First-principles data

compound  symmetry  system  functional  result  experiment
chalcopyrite CuBTe$_{2}$  -  H interstitial  r²SCAN, against HSE06's band edges  donor transition level below the conduction band minimum 1.79 eV; ΔE$_{form}$(H_i, q = +1) at the VBM 1.78 eV  -
SbI3Br2Cl6  P-1  -  HSE06+D3(BJ)  min. optical phonon freq. at Γ (imag. as negative) 36.03 cm^-1  -
NaAlVF$_{6}$  No. 163  -  r²SCAN+U  electron DOS effective mass 0.59 m_0; effective DOS N$_{c}$ (T = 300 K) 1.1e+19 per cm³; energy difference from the first conduction band to the next with the same spin 0.67 eV; valence-band separation E$_{v1}$ − E$_{v2}$ within the VBM spin channel 0.00 eV  -
YAg(100) on CaSO$_{4}$(010)  -  -  r²SCAN+rVV10  minimum distance across the interface d$_{min}$ 2.62 angstrom; interface dipole (ID) 1.33 eV  -
alpha-cristobalite GeO$_{2}$  -  -  HSE06  computed smallest direct gap 5.552 eV; m$_{h}$* (harmonic average over directions) 2.825 m_0  GeO2 (rutile, P42/mnm): band gap = 4.68 eV
HfTaW$_{2}$Si$_{2}$  No. 42  -  r²SCAN  enthalpy of formation -0.38 eV atom⁻¹  -
Cu2ZnSiS4  Pmn21  -  r²SCAN with spin–orbit coupling  σ$_{aa}$/τ at zero doping and T = 900 K 0.00014 ×10¹⁸ per Ω m s; undoped electrical conductivity over relaxation time along the b axis at 900 K 5.5e-05 ×10¹⁸ per Ω m s; intrinsic c-axis conductivity per unit relaxation time (σ$_{c}$/τ) at T = 900 K 6.8e-05 ×10¹⁸ per Ω m s  -
CuAuAl$_{2}$O$_{4}$  No. 187  -  HSE06  computed band-gap energy 2.22 eV  -